First-principles data

Q: What does PBEsol, with independent particles give for Ti3Re6Al in Amm2 (gap: HSE06, wavelength: 365, period: 100, width: 30, height: 150)?
A: The refractive index n of the film at 365 nm is 3.94 and the k (film, λ = 365 nm) is 3.79.